Calculated properties

RbPt₂In₂ (I4/mmm), NSP calculation by r²SCAN -> density 9.60 g/cm³, cohesive energy 3.79 eV/atom, states at Fermi level 0.46 per eV per atom
CuSnO₂ (P4mm), atomically thin sheet, 2 monolayers by PBE+D3(BJ) -> cleavage energy 0.4 J/m²
SrIr2Si2 (I4/mmm) by r2SCAN+rVV10, for the best-conducting or the mean polarisation (remark: above a zero of ε1 at 2.00 eV that is too damped to count) -> energy of the lowest plasmon for the best-conducting or the mean polarisation 16.53 eV
Na₃BiO₄ (Cmmm), -2.4% biaxial strain in (001), no Poisson relaxation by PET-OMat-S (machine-learned potential) -> lowest optical phonon at the zone centre (negative if imaginary) 85.30 cm⁻¹
FeGaS3 (Cm) by HSE -> computed least direct gap 2.10 eV
cesium metatantalate (R3m) by HSE -> computed band gap 4.7 eV
BaCaGe (P6₃/mmc) by GGA-PBE -> net magnetic moment 0.0 μB per atom
alpha-tungstia (P4/nmm) by PET-OMAD-S (machine-learned potential) -> bulk modulus 173 GPa [measured: WO3 (P21/c): bulk modulus 27 GPa]
CsLi₃(N₃)₄ (C2/m) by r²SCAN -> density 2.23 g/cm³, energy above competing phases 109 meV/atom, cohesive energy 4.03 eV/atom
TiPdSi (P4/nmm) by optB88-vdW -> density of states within about 0.2 eV of the Fermi level 0.724 states/eV per atom
anatase-type ZrO2 (I41/amd), -2.25% uniaxial strain along [001], other dimensions held by GGA-PBE -> mean electronic relative permittivity 4.423, long-wavelength refractive index (mean over directions) 2.103, birefringence (extraordinary less ordinary index) -0.052 [measured: unstrained ZrO2 (phase not stated): refractive index 2.24, size of the birefringence 0.07; unstrained ZrO2 (tetragonal, P42/nmc): electronic permittivity 4.9 (average over directions)]
CsRbO (R3m) by HSE -> formation energy -0.9 eV per atom
α-SnO (P4/nmm), +3.6% biaxial strain in the (001) plane by PBE+D3(BJ) -> lowest optical phonon at the zone centre (negative if imaginary) 102.5 cm⁻¹
Ti₂MoZn (Fm-3m) by r²SCAN -> density 6.89 g/cm³, cohesive energy 4.29 eV/atom, states at Fermi level 1.01 per eV per atom
lead hafnium oxide (Pnma) by GGA-PBE -> formation energy -2.5 eV per atom
W₃Ta₂ (R-3m) by optB86b-vdW -> density of states within about 0.2 eV of the Fermi level 0.406 states/eV per atom
BaSr₂Ta₂O₈ (R-3m) by HSE -> formation energy -3.0 eV per atom
WAlB (Cmcm) by r2SCAN, quasi-harmonic to first order -> mean linear thermal expansion at 300 K by r2SCAN 6.5 10⁻⁶/K, mean linear thermal expansion from 300 to 1000 K by r2SCAN 7.7 10⁻⁶/K, mean Grüneisen parameter at 300 K by r2SCAN 1.68, thermal pressure coefficient at 300 K by r2SCAN 4.66 MPa/K
Cs2CaSnO4 (Pca21) by r²SCAN -> net magnetic moment 0.0 μB per atom
K2AgAuF8 (Fmmm) by HSE -> computed band gap 3.4 eV
antifluorite disodium selenide, +1% (001) biaxial strain by GGA-PBE -> energy relative to the unstrained cell 0.427 meV/atom, mean in-plane stress, positive in tension 0.492 GPa
NdSbTe (P4/nmm) by PBEsol with the coupling to phonons -> Sommerfeld coefficient γ 2.32 mJ/(mol K²)
potassium metaaluminate (I-42d) by r²SCAN -> formation energy -2.8 eV per atom [measured: KAlO2 (Pbca): formation enthalpy -1141 kJ/mol, or -2.956 eV/atom (298 K)]
potassium tin trichloride (Cmc2₁) by r²SCAN -> density 2.88 g/cm³, energy above competing phases 21 meV/atom, cohesive energy 3.19 eV/atom
body-centered cubic elemental sodium, [110]–[001] shear strain: +1.12% by DFT-LDA -> density of states within about 0.2 eV of the Fermi level 0.456 states/eV per atom, mean Fermi velocity 10.77 10⁵ m/s, Drude plasma energy (mean over directions) 6.055 eV, resistivity times mean free path, ρλ (mean over directions) 13.93 10⁻¹⁶ Ω m² [measured: unstrained Na (Im-3m): plasma energy 5.91 eV (from optical plasma edge, core polarisation neglected)]
Mg2SO (P4/mmm) by GW (G0W0 from PBEsol) -> computed band gap 4.6 eV
β-sodium azide, 6 GPa by GGA-PBEsol (remark: without LO-TO splitting) -> highest zone-center phonon frequency 2328 cm⁻¹
GaO (Pnnm) by r2SCAN+rVV10 -> density 4.77 g/cm³, energy above competing phases 39 meV/atom, cohesive energy 4.69 eV/atom
Co3Fe (Pm-3m), neutral Co vacancy, 32-atom cell, Co-rich by GGA-PBEsol -> formation energy 2.0 eV
Hf2NiPt (Pmc21) by r²SCAN -> net magnetic moment 0.0 μB per atom
Ba₂Eu(BO₃)₂ (Cm) by r²SCAN -> computed band gap 0.1 eV
HgInPb (P3m1) by isotropic Eliashberg theory in PBEsol -> superconducting temperature by isotropic Eliashberg theory 4.0 K